Computed values

Formula	Symmetry	Case	Theory	Remark	Result
IrTaO4	P2/c	-	r2SCAN	-	electron effective mass 0.67 m_e
silver carbonate	P31c	-	r2SCAN	-	mean Bader charge (Ag) 0.68 e; mean Bader charge (C) 2.34 e; mean Bader charge (O) -1.23 e
Sc5Si3	P63/mcm	-	r2SCAN	-	phonon energy below which half of the resistivity at 77 K lies 14 meV
zinc oxide	R3m	calculated at 300 K	r2SCAN	-	frequency below which heat is carried in 100 nm grains (50%) 105 cm-1; frequency below which heat is carried in 100 nm grains (90%) 199 cm-1
Y3Mg2Au3Zn	Amm2	-	r2SCAN	-	electrons per atom (filled shells, Y 4d) 2.3; band centre from the Fermi level (filled shells, Y 4d) -2.16 eV; electrons per atom (filled shells, Au 5d) 9.6; band centre from the Fermi level (filled shells, Au 5d) -5.18 eV; electrons per atom (filled shells, Zn 3d) 10; band centre from the Fermi level (filled shells, Zn 3d) -7.28 eV
NiPd3Pt4	C2/m	-	r2SCAN	-	magnetic moment 0.36 μB/atom
Fe9Mo3Co2	Amm2	under an applied pressure of 10 GPa	r2SCAN	doubtful	magnetic moment 1.77 μB/atom
Fr2HCl	R-3m	-	r2SCAN+rVV10	-	nearest neighbours (Fr–H) 3.26 Å; nearest neighbours (Fr–Cl) 3.50 Å
NaTl2Al3F12	R-3m	-	HSE06	-	calculated band gap 6.95 eV
SrRhZnSi2	I-4m2	-	r2SCAN	-	elastic constant (C11) 164 GPa; elastic constant (C12) 60.4 GPa; elastic constant (C13) 70.6 GPa; elastic constant (C33) 143 GPa; elastic constant (C44) 67.8 GPa; elastic constant (C66) 41.2 GPa
hexagonal close-packed aluminum	-	-	BEEF-vdW	-	resistivity times mean free path, ρλ (in the basal plane) 4.992 10⁻¹⁶ Ω m²; resistivity times mean free path, ρλ (along c) 4.460 10⁻¹⁶ Ω m²; energy relative to the fcc structure 38.62 meV/atom
Ga3Sn4	C2/m	-	r2SCAN	-	formation energy 0.15 eV/atom
NpCoGe2	Cmcm	-	r2SCAN	-	electrons per atom (filled shells, Ge 4s) 1.3; band centre from the Fermi level (filled shells, Ge 4s) -8.94 eV; electrons per atom (filled shells, Ge 4p) 2.7; band centre from the Fermi level (filled shells, Ge 4p) -3.25 eV
Pd2CuSn	P4/mmm	-	r2SCAN	-	electrons per atom (filled shells, Pd 4d) 9.4; band centre from the Fermi level (filled shells, Pd 4d) -3.46 eV; electrons per atom (filled shells, Cu 3d) 9.8; band centre from the Fermi level (filled shells, Cu 3d) -2.81 eV; electrons per atom (filled shells, Sn 5s) 1.4; band centre from the Fermi level (filled shells, Sn 5s) -8.22 eV
Y2CBi	P63/mmc	-	r2SCAN	-	interband ε2 (3 eV) 7.1; interband ε2 (5 eV) 7.4
La7Pt4Au	Cm	-	r2SCAN	-	volume 30.2 Å³/atom
TmBi2O4I	P4/mmm	-	HSE06	doubtful	calculated band gap 2.19 eV
tristrontium tungstate	R-3	F substitutional on O, frac. coords [0.03, 0.18, 0.41], Wyckoff symbol 18f	r2SCAN with HSE06 band edges	further charges may be stable	emission width at 300 K (hole capture at charge 0) 0.70 eV
Cs3Zn3BiP2	Cmcm	-	LAK	-	formation energy -0.50 eV/atom
Zr2Mo3Ir	R-3m	strained +4.5% in shear between [11-20] and [1-100]	r2SCAN	-	lowest optical phonon at the zone centre (negative if imaginary) 107.1 cm⁻¹
V6MnGe	Pm-3	-	r2SCAN	-	states at the Fermi level 0.76 per eV per atom
amorphous GeTeSe (atomic ratio Ge:Te:Se = 47:13:40)	-	-	r2SCAN+rVV10	a learned potential made the glass	density 4.951 g/cm³; Young's modulus 27.991 GPa; mean coordination 2.940; mean bond length 2.545 Å; formation energy -0.089 eV/atom
Rb3MgGe2Br9	P-3m1	-	r2SCAN+rVV10	-	electron density of states mass 0.29 m_e; effective density of conduction states at 300 K 4e+18 per cm³; distance to the next conduction band 0.80 eV; hole mass 0.84 m_e; hole density of states mass 2.6 m_e; effective density of valence states at 300 K 1.1e+20 per cm³
lithium ethanethiolate	P21/c	electrons as charge carriers	HSE06 + SOC	-	Seebeck coefficient at 600 K (doping 1e+18 per cm³) -576 μV/K; Seebeck coefficient at 600 K (doping 1e+19 per cm³) -378 μV/K; Seebeck coefficient at 600 K (doping 1e+20 per cm³) -191 μV/K; Seebeck coefficient at 600 K (doping 1e+21 per cm³) -53 μV/K
hexagonal La2O3	P-3m1	interstitial N	r2SCAN with HSE06 band edges	further charges may be stable	unpaired electrons (charge +3) 0.00; unpaired electrons (charge +2) 1; unpaired electrons (charge +1) 2; unpaired electrons (charge 0) 1; unpaired electrons (charge -1) 0.00; unpaired electrons (charge -3) 0.00
Cs3Ag2CdCl9	P-3m1	-	r2SCAN+rVV10	-	unscreened plasma energy of free electrons 1.65 eV; least unscreened plasma energy over polarisations 1.41 eV; lowest plasmon 1.76 eV; width of clear window above plasmon 3.47 eV; sunlight absorbed by an opaque piece 70 %; daylight through a 10 nm film 93 %
MgAgAl4	C2/m	+2.4% biaxial strain in the (001) plane, other dimensions held	r2SCAN	-	mean distance to the nearest neighbour 2.879 Å; shortest distance from Al to its first shell of neighbours 2.867 Å; longest distance from Al to its first shell of neighbours 3.139 Å
perovskite lanthanum indate	-	Mg substitutional on La	DD-RSH-CAM	-	transition level above valence band (+1/-1) 1.46 eV; transition level below conduction band (+1/-1) 3.82 eV
yellow-phase CsSnI3	Pnma	-	r2SCAN+rVV10	-	gap slope with pressure -36.2 meV/GPa; calculated gap slope with log volume 0.58 eV; calculated least direct gap slope with log volume 0.84 eV; hydrostatic bulk modulus 16.1 GPa
Ca2TiSnSi2O10	P-1	Ca vacancy, in the growth regime where the defect forms most readily	r2SCAN with HSE06 band edges	-	formation energy with Fermi level in mid gap 1.88 eV
Mg2InN	P63/mmc	neutral In vacancy	r2SCAN	-	change of the net moment by a vacancy 0.00 μB
TiMoGe	Pnma	uniaxial strain ε = +2% along [010]	r2SCAN	-	density of states within about 0.4 eV of the Fermi level 0.490 states/eV per atom; energy relative to the unstrained cell 2.975 meV/atom; uniaxial stress, positive in tension 2.986 GPa